ordered AgIn0.5Al0.5O2 (space group #164) by r²SCAN => hole mass (in the ab plane) 1.6 m_e, hole mass (along c) 4.0 m_e
calcium tin sulfide CaSn2S3 (space group #139) by r²SCAN => hole mass (in the ab plane) 0.079 m_e, hole mass (along c) 0.94 m_e
AuYBaTe2S (space group #63) by r2SCAN+rVV10 => hole mass (along a) 0.20 m_e, hole mass (along b) 0.54 m_e, hole mass (along c) 1.4 m_e
ZnRb2GeSe4 (space group #121) by r2SCAN+rVV10 => hole mass (in the ab plane) 0.97 m_e, hole mass (along c) 1.2 m_e
ordered Rb1.5K0.5O (space group #12) by r2SCAN+rVV10 => hole mass (along b) 4.7 m_e, hole mass (normal to the ab plane) 5.9 m_e, hole mass (along a) 8.8 m_e
KLaN4H8 (space group #15) by r²SCAN => hole mass (at 2° from a) 2.7 m_e, hole mass (along b) 8.0 m_e, hole mass (at 2° from the normal to the ab plane) 8.7 m_e
yttrium scandium sulfide YScS3 (space group #62) by r²SCAN => hole mass (along a) 0.40 m_e, hole mass (along c) 0.78 m_e, hole mass (along b) 0.84 m_e
TiGd4O4Se4 (space group #12) by r²SCAN => hole mass (along b) 0.77 m_e, hole mass (at 5° from the normal to the bc plane) 0.86 m_e, hole mass (at 5° from c) 4.6 m_e
strontium nickel ruthenium oxide Sr3NiRu2O9 (space group #164) by r2SCAN+U => hole mass (in the ab plane) 2.6 m_e
calcium mercury chloride CaHgCl2 (space group #166) by r2SCAN+rVV10 => hole mass (in the ab plane) 0.92 m_e
Bi2SnSe4 (space group Cmcm) by r2SCAN+rVV10 => hole mass (along a) 0.22 m_e, hole mass (along b) 0.46 m_e, hole mass (along c) 1.2 m_e
calcium bismuth oxide Ca4Bi6O13 (space group #38) by r²SCAN => hole mass (along b) 0.83 m_e, hole mass (along c) 1.9 m_e, hole mass (along a) 2.8 m_e
Li2AgPdF6 (space group P1) by r²SCAN => hole mass (at 21° from [1−1−1]) 2.5 m_e, hole mass (at 10° from [111]) 6.9 m_e, hole mass (at 6° from [01−1]) 7.9 m_e
Ag2UO8Se2 (space group #14) by r²SCAN => hole mass (along a) 4.7 m_e, hole mass (along b) 5.9 m_e
yttrium bismuth iron oxide YBiFe2O6 (space group #146) by r2SCAN+U => hole mass (in the ab plane) 1.8 m_e, hole mass (along c) 2.7 m_e
C22H36N6NiO2S4 (space group #2) by r2SCAN+rVV10 => hole mass (along a) 1.8 m_e
magnesium rhodium hydride Mg2RhH5 (space group #129) by r²SCAN => hole mass (in the ab plane) 2.7 m_e, hole mass (along c) 2.5 m_e
C10H24AlNO (space group #2) by r2SCAN+rVV10 => hole mass (at 24° from the normal to the bc plane) 1.7 m_e, hole mass (at 21° from [1−11]) 3.0 m_e, hole mass (at 15° from [111]) 17 m_e
thorium telluride ThTe3 (space group #11) by r2SCAN+rVV10 => hole mass (at 25° from a) 0.88 m_e, hole mass (along b) 1.2 m_e, hole mass (along [101]) 1.8 m_e
Al2MgCa4Si3O14 (space group #1) by r²SCAN => hole mass (along a) 1.9 m_e
SnGeSe2 (space group Pmn21) by r2SCAN+rVV10 => hole mass (along c) 0.22 m_e, hole mass (along a) 0.25 m_e, hole mass (along b) 1.7 m_e
tetragonal PdF2 by r²SCAN => hole mass (in the ab plane) 2.7 m_e, hole mass (along c) 1.4 m_e
Cu4GeS4 (space group #14) by r²SCAN => hole mass (along [10−1]) 0.52 m_e, hole mass (along b) 1.7 m_e, hole mass (along [101]) 2.0 m_e
barium americium chloride BaAmCl6 (space group #148) by r2SCAN+rVV10 => hole mass (in the ab plane) 18 m_e, hole mass (along c) 2.7 m_e
CdO (space group P63/mmc) by r²SCAN => hole mass (in the ab plane) 3.2 m_e, hole mass (along c) 0.46 m_e
LuCsP2O7 (space group #14) by r²SCAN => hole mass (at 19° from the normal to the ab plane) 11 m_e, hole mass (along b) 12 m_e, hole mass (at 19° from a) 48 m_e
SrGe3Cl8 (space group #8) by r2SCAN+rVV10 => hole mass (along b) 0.22 m_e, hole mass (along c) 2.7 m_e
CdNiF5 (space group C2/c) by r2SCAN+U => hole mass (along c) 2.0 m_e, hole mass (along b) 3.5 m_e
Ca8P5Cl (space group #82) by r²SCAN => hole mass (in the ab plane) 0.70 m_e, hole mass (along c) 1.0 m_e
radium nickel nitride Ra2NiN2 (space group #139) by r²SCAN => hole mass (in the ab plane) 8.3 m_e, hole mass (along c) 46 m_e
Na4Cu(P3O9)2·4H2O (space group #2) by r²SCAN => hole mass (at 8° from the normal to the bc plane) 45 m_e
NaAgMn2Br6 (space group R3) by r2SCAN+U+rVV10 => hole mass (in the ab plane) 3.1 m_e, hole mass (along c) 2.8 m_e